r2SCAN + spin-orbit coupling gives Bi2GeSe4 [R-3m] (remark: The undoped crystal's own electrons and holes change the coefficient by 10 μV/K or more up to 10¹⁹ per cm³ at 600 K and up to 10²⁰ at 900 K, and the second set's often at heavier doping and lower temperature too. Those values hang on the gap, and on giving electrons and holes the same relaxation time. r2SCAN usually makes a gap too narrow. HSE06 gives these bands a gap of 0.33 eV) a Seebeck coefficient along a at zero doping and T = 300 K of -89 μV/K, a Seebeck coefficient along a at zero doping and T = 600 K of -36 μV/K, a Sc (undoped, 300 K) of 122 μV/K, a Sc (undoped, 600 K) of 318 μV/K and a Sc (undoped, 900 K) of 335 μV/K.
r2SCAN+rVV10 gives Sr12As5N2 [C2/m, no. 12] a C44 of 9.4 GPa, a C55 of 21.1 GPa, a C66 of 16.5 GPa, a C15 of -1.3 GPa, a C25 of 0.7 GPa and a C35 of 1.4 GPa.
r²SCAN gives Y5ScCu6 [Immm, no. 71] a partial DOS of Y 4d states at EF per eV and Y atom of 0.71, a partial DOS of Sc 3d states at EF per eV and Sc atom of 0.73 and a partial DOS of Cu 3d states at EF per eV and Cu atom of 0.087.
r2SCAN+U gives NiTi2O2(PO4)2 [P21/c, no. 14] a C46 of -5.1 GPa.
r²SCAN gives K3InF6 [P21/c, no. 14] a calculated Eg^dir of 6.50 eV.
r²SCAN gives Sr2CuF6 [Pba2, no. 32] an electron band mass of 48.00 m0.
r²SCAN gives YZr2Cu6 [P6/mmm, no. 191] a rigidity modulus of 34.7 GPa, an E of 94.3 GPa, a Poisson ratio (ν) of 0.36, a mass per unit volume of 7.53 g/cm3, a B of 104 GPa and a universal anisotropy index (5G_V/GR + KV/KR − 6) of 0.31.
r²SCAN predicts that LiSnO(AsO4) [C2/c] has a Vzz(Li) of -0.22 ×10²¹ V/m², a η of the EFG at Li of 0.33, an abs(CQ) for Li of 0.209 MHz, a Li NQR frequency ν_NQR (highest line) of 0.106 MHz, a Vzz(Sn) of -21.0 ×10²¹ V/m² and a η of the EFG at Sn of 0.30.
r²SCAN predicts that BiV2F9 [P321, no. 150] has a mass per unit volume of 4.785 g/cm3, an average nearest-neighbour interatomic distance of 1.971 Å, a unit-cell parameter a of 5.117 Å, a unit-cell edge length c of 7.376 Å and an average V-site bond length (6 nearest neighbors) of 1.946 Å.
r²SCAN predicts that Hf2Ga [I4/mcm, no. 140] has a formation energy from the elements of -0.5 eV atom⁻¹.
r²SCAN gives FeNp2N3 [Immm, no. 71] a volume-normalized absorption cross section of a small nanosphere in water (400–700 nm) of 18 μm²/μm³ and a volume-normalized absorption cross section of a small nanosphere in water (700–1350 nm) of 8.1 μm²/μm³.
HSE predicts that Rb3SrPb2F9 [P-3m1] has a calculated Eg^dir of 4.92 eV, a calculated fundamental gap including spin–orbit effects of 4.42 eV and a calculated lowest direct bandgap including spin-orbit interaction of 4.42 eV.
r2SCAN+rVV10 predicts that TaOBr3 (tantalum oxytribromide) [C2/m, no. 12] has an average on-site harmonic force constant for tantalum of 355 N/m, an average on-site harmonic force constant for oxygen of 221 N/m and an average on-site harmonic force constant for bromine of 93 N/m.
r²SCAN predicts that Y3Mg3Ir2Pt [P-62m, no. 189] has a rigidity modulus of 35.9 GPa, an E of 95.7 GPa, a Poisson ratio (ν) of 0.33, a mass per unit volume of 8.21 g/cm3, a B of 96.5 GPa and a universal anisotropy index (5G_V/GR + KV/KR − 6) of 0.31.
HSE predicts that Si2Ge3C [Imm2, no. 44] (at 20 GPa) has a cell volume per atom of 15 Å³/atom.
r²SCAN predicts that Na2BaSi2O6 [P21, no. 4] has an energy offset between the first and second valence bands of 0.02 eV.